DFT results

Within r2SCAN, Ta3VMo8 in Immm is found to have a L* of 80, an a* value of 1, a CIELAB b* of -1 and a chroma C* of 1. K2NaYI6 in R3 was studied in PET-MAD-S 1.6 (machine-learned potential), where its elastic stiffness coefficient c44 equals 5.30 GPa, its isotropic Poisson ratio (VRH) equals 0.346, its polycrystalline longitudinal sound velocity equals 2.295 km s⁻¹, its vt (polycrystal) equals 1.115 km s⁻¹ and its Debye temperature derived from elastic moduli equals 106.1 K. Within r2SCAN with spin–orbit coupling, electrons in BiZn2VO6 in P-1 is found to have a (S²σ/τ)_max at T = 300 K of 12 ×10¹⁰ W/(m K² s), a (S²σ/τ)_max at T = 600 K of 16 ×10¹⁰ W/(m K² s) and a (S²σ/τ)_max at T = 900 K of 17 ×10¹⁰ W/(m K² s). SrLaMg2Ru in P4/mmm was studied in r2SCAN, where its R(450 nm) equals 41 %, its R(550 nm) equals 40 %, its R(633 nm) equals 39 % and its R(650 nm) equals 40 %. Within r2SCAN+rVV10, FeCrTe4 in P2/m is found to have a compression modulus of 37 GPa. Mg4RhBi in C2/c was studied in r2SCAN, where its mean net atomic charge of Mg from Bader analysis equals 1.44 e, its mean net atomic charge of Rh from Bader analysis equals -3.48 e and its mean net atomic charge of Bi from Bader analysis equals -2.27 e. Within r2SCAN with HSE06 band edges, chlorine replacing oxygen in SrBi6O4(PO4)4 in P-1 (site 2i at 0.32 0.91 0.9) is found to have a transition level ε(1+/0) measured from the VBM of 3.79 eV and a transition level ε(1+/0) measured down from the CBM of 1.14 eV. A missing dysprosium atom in Dy2ZnS4 in Pnma (site 4c at 0.23 0.25 0.49) was studied in r2SCAN with HSE06 band edges, where its ZPL position for electron capture by a center of charge +1 equals 1.84 eV, its reorganisation energy λ for electron capture by a centre of charge +1 equals 1.35 eV, its mean phonon energy ħω for electron capture at q = +1 equals 23 meV, its lower limit of the Huang-Rhys parameter for electron capture at q = +1 equals 58.0 and its classical NMP barrier (e⁻ capture, initial charge state +1) equals 0.05 eV. Zr10Mo10B2C13 in P-1 (close pair) was studied in LDA, where its density of electronic states g(E) within roughly 0.4 eV on either side of the Fermi level equals 0.452 states/eV per atom. Within r2SCAN+rVV10, RhBi3Te in P21/m is found to have an energy per unit area required to peel a layer from the bulk of 36.2 meV/Å^2, a per-atom exfoliation energy of 127 meV/atom, a single-layer electronic density of states at the Fermi energy of 0.40 per eV per atom, a monolayer work function of 4.24 eV and a monolayer thickness excluding van der Waals radii of 6.25 Å. Within r2SCAN+U, Co7(HPO4)4(PO4)2 in P-1 is found to have a stiffness coefficient c44 of 55.3 GPa, a stiffness coefficient c55 of 45.7 GPa, a stiffness coefficient c66 of 44.7 GPa, a stiffness coefficient c14 of -10.6 GPa, a stiffness coefficient c15 of -5.6 GPa and a stiffness coefficient c16 of 7.2 GPa. Mn4FePtPd4 in P4mm was studied in MACE-MPA-0 (machine-learned potential) (remark: not the ground state; doubtful: it relaxed to a cell whose proportions differ from the given one's by over 8%), where its lowest optical-branch frequency at the BZ center (negative for an imaginary mode) equals 56.44 cm-1.